r²SCAN predicts that hexagonal Mn2VS3 (#193) has a unit-cell volume of 200.2 Å³ and a number of atoms in the cell of 12.
r²SCAN predicts that CdSnSe (P3m1) has a unit-cell volume of 77.88 Å³ and a number of formula units Z of 1.
r²SCAN gives tetragonal Y2CuO4 (#139) a unit-cell volume of 171.9 Å³ and a number of formula units Z of 2.
r²SCAN predicts that hexagonal PrZnSn (#194) has a unit-cell volume of 303.2 Å³, a number of atoms in the cell of 12 and a volume per atom of 25.27 Å³.